Calculated properties

triclinic Sc$_{4}$Zr$_{3}$O$_{12}$ (No. 1) was studied in DFT (r2SCAN) (remark: signs depend on the cell's orientation), where its Pockels coefficient (r41) equals -0.05 pm/V, its Pockels coefficient (r21) equals -0.04 pm/V, its Pockels coefficient (r52) equals -0.04 pm/V, its Pockels coefficient (r31) equals 0.02 pm/V, its Pockels coefficient (r51) equals 0.01 pm/V and its Pockels coefficient (r42) equals 0.01 pm/V.